Simulation summary

monoclinic Ba1 N3 W1 (No. 3) by r2SCAN with spin–orbit coupling -> valence-band spin-splitting energy 6 meV, valence-band spin-splitting coefficient α 0.16 eV Å, conduction-band spin splitting 13 meV, conduction-band spin-splitting coefficient α 0.29 eV Å
Zr4TiIn5 (P4/mmm) by DFT-r2SCAN -> Zr 4d PDOS at EF (states/eV/Zr atom) 0.85, Ti 3d PDOS at EF (states/eV/Ti atom) 0.82, In 5s PDOS at EF (states/eV/In atom) 0.020, In 5p PDOS at EF (states/eV/In atom) 0.16